WMoSe3S (P-6m2)
functional: r2SCAN+rVV10 shifted to the HSE06 gap
refractive index at long wavelengths: 3.52
electronic permittivity: 12.4
refractive index at 589 nm: 4.39
birefringence at long wavelengths: 0.735
birefringence at 589 nm: 1.545
onset of direct absorption at 1 per μm: 1.85 eV

titanium(IV) sulfide (R3m), using the TiSe$_{2}$ cell parameters
functional: HSE12
calculated smallest direct gap: 1.995 eV

FeNi$_{2}$ (Immm)
functional: DFT-r2SCAN
bulk modulus: 203 GPa

ilmenite-type TlSbO3 (R-3), holes
functional: r2SCAN + SOC
Seebeck coefficient at 300 K (doping 1e+18 per cm³): 471 μV/K
Seebeck coefficient at 300 K (doping 1e+19 per cm³): 277 μV/K
Seebeck coefficient at 300 K (doping 1e+20 per cm³): 110 μV/K
Seebeck coefficient at 300 K (doping 1e+21 per cm³): 51 μV/K

MnBO$_{3}$ (C2/c)
functional: r2SCAN+U
largest atomic moment: 3.42 μB
magnetisation: 1.02 T
lead of parallel spins over the best other order: 8.5 meV per magnetic atom

P3221 SiO2(10-10) on R3m InGaZnO4(11-20)
functional: r2SCAN+rVV10
shortest distance across: 1.64 Å

TaWV2S8 (Pmm2), +1.6% biaxial strain in the (010) plane
functional: r2SCAN+D3(BJ)
remark: without LO-TO splitting
highest zone-center phonon: 410 cm⁻¹

RaBe$_{2}$Si$_{2}$O$_{7}$ (Pmn2$_{1}$)
functional: DFT-r2SCAN
energy above hull: 0.0 meV/atom
cohesive energy: 6.33 eV/atom
density: 4.97 g/cm³
formation energy with spin-orbit coupling: -3.139 eV/atom

Nb$_{6}$PdPt (Pm-3)
functional: DFT-r2SCAN
reflectance (450 nm): 65 %
reflectance (550 nm): 66 %
reflectance (633 nm): 65 %
reflectance (650 nm): 65 %

Cu$_{2}$Au$_{2}$Ga (C2/c)
functional: DFT-r2SCAN
elastic constant (C44): 28.7 GPa
elastic constant (C55): 24.5 GPa
elastic constant (C66): 35.8 GPa
elastic constant (C15): -17.7 GPa
elastic constant (C25): 4.6 GPa
elastic constant (C35): 14.4 GPa

Y$_{2}$N (R-3m)
functional: optB86b-vdW
magnetic moment: 0.0 μB per atom

Ca4MgTe5 (R-3m)
functional: DFT-PBEsol
lowest optical phonon at the zone centre (negative if imaginary): 44.79 cm⁻¹